{"formula": "YAgF4", "sg": "Pnma, orthorhombic", "xc": "r2SCAN", "mean Bader effective charge QB of Ag [e]": 0.79, "mean Bader effective charge QB of Y [e]": 2.40, "mean Bader effective charge QB of F [e]": -0.80}
{"formula": "gamma-indium monoselenide", "sg": "R3m, rhombohedral", "xc": "r2SCAN+rVV10", "mean Bader effective charge QB of In [e]": 0.76, "mean Bader effective charge QB of Se [e]": -0.76}
{"formula": "RbAu(SeO4)2", "sg": "C2/m, monoclinic", "xc": "r2SCAN", "mean Bader effective charge QB of Rb [e]": 0.93, "mean Bader effective charge QB of Au [e]": 1.34, "mean Bader effective charge QB of Se [e]": 2.90, "mean Bader effective charge QB of O [e]": -1.01}
{"formula": "Tl2MnCl2F2", "sg": "I4/mmm", "xc": "r2SCAN+U+rVV10", "mean Bader effective charge QB of Tl [e]": 0.78, "mean Bader effective charge QB of Mn [e]": 1.58, "mean Bader effective charge QB of Cl [e]": -0.73, "mean Bader effective charge QB of F [e]": -0.85}
{"formula": "CdTcO4Cl", "sg": "C2/m, monoclinic", "xc": "r2SCAN", "mean Bader effective charge QB of Cd [e]": 1.38, "mean Bader effective charge QB of Tc [e]": 2.64, "mean Bader effective charge QB of O [e]": -0.86, "mean Bader effective charge QB of Cl [e]": -0.60}
{"formula": "Ca3ZnIn", "sg": "Cmcm, orthorhombic", "xc": "r2SCAN", "mean Bader effective charge QB of Ca [e]": 1.22, "mean Bader effective charge QB of Zn [e]": -1.59, "mean Bader effective charge QB of In [e]": -2.07}
{"formula": "Fe3Al2Si", "sg": "P-3m1, trigonal", "xc": "r2SCAN", "mean Bader effective charge QB of Fe [e]": -1.34, "mean Bader effective charge QB of Al [e]": 2.06, "mean Bader effective charge QB of Si [e]": -0.11}
{"formula": "Ca3Pd2Zn4", "sg": "C2/m, monoclinic", "xc": "r2SCAN", "mean Bader effective charge QB of Ca [e]": 1.37, "mean Bader effective charge QB of Pd [e]": -1.20, "mean Bader effective charge QB of Zn [e]": -0.43}